Simulation summary

1. K2Te2O7 (Imma): r²SCAN electron mass parallel to the b-axis 0.46 m0, electron effective mass along [001] 0.53 m0, effective mass of electrons along the crystallographic a axis 0.54 m0
2. Cs2PbF6 (P-3m1): r²SCAN ab-plane effective electron mass 1.1 m0, electron effective mass along [001] 1.3 m0
3. orthorhombic CuInZrSe2S (Cmcm): r²SCAN effective mass of electrons along the crystallographic a axis 0.27 m0, electron effective mass along [001] 0.91 m0, electron mass parallel to the b-axis 1.9 m0
4. K2TaBr2Cl4 (C2/m): r²SCAN+rVV10 electron mass 10° off the a-axis 2.2 m0, electron mass parallel to the b-axis 4.3 m0, electron effective mass at 10° from the normal to the ab plane 7.4 m0
5. SrMg2ReN4 (Pmn21): r²SCAN electron mass parallel to the b-axis 1.5 m0, electron effective mass along [001] 2.3 m0
6. orthorhombic LiAg2Br2Cl (Cmc2_1): r²SCAN+rVV10 electron mass parallel to the b-axis 0.34 m0, effective mass of electrons along the crystallographic a axis 0.35 m0, electron effective mass along [001] 0.36 m0
7. rhombohedral TlTmTe2 (R-3m): r²SCAN+rVV10 ab-plane effective electron mass 0.36 m0, electron effective mass along [001] 2.9 m0
8. tetragonal CaFeSi4O10 (P4/ncc): r²SCAN+U ab-plane effective electron mass 1.5 m0, electron effective mass along [001] 1.8 m0
9. orthorhombic EuSbO2Br (Cmcm): r²SCAN electron effective mass along [001] 0.45 m0, effective mass of electrons along the crystallographic a axis 0.57 m0, electron mass parallel to the b-axis 1.7 m0
10. orthorhombic Li3IrH6 (Pnma): r²SCAN electron mass parallel to the b-axis 0.39 m0, effective mass of electrons along the crystallographic a axis 0.52 m0, electron effective mass along [001] 0.79 m0
11. trigonal NiVSbO6 (P-31c): r²SCAN+U ab-plane effective electron mass 1.4 m0, electron effective mass along [001] 17 m0
12. orthorhombic LaPr2SmO4Se3 (Amm2): r²SCAN effective mass of electrons along the crystallographic a axis 0.12 m0, electron mass parallel to the b-axis 1.8 m0, electron effective mass along [001] 3.2 m0
13. trigonal Ba3CaBi2O9 (P-3m1): r²SCAN ab-plane effective electron mass 0.24 m0, electron effective mass along [001] 0.29 m0
14. NaSn2SbCl8 (P2/m): r²SCAN+rVV10 effective electron mass at 2° to the [101] direction 0.28 m0, effective electron mass at 5° to the [10−1] direction 3.0 m0, electron mass parallel to the b-axis 5.7 m0
15. NaSb2 (C2/m): r²SCAN+rVV10 electron mass parallel to the b-axis 0.080 m0, effective electron mass along a* 0.17 m0, electron effective mass along [001] 1.1 m0
16. Ca4Te3Br2 (C2/m): r²SCAN+rVV10 electron mass parallel to the b-axis 0.28 m0, electron mass 7° off the a-axis 0.60 m0, electron effective mass at 7° from the normal to the ab plane 4.5 m0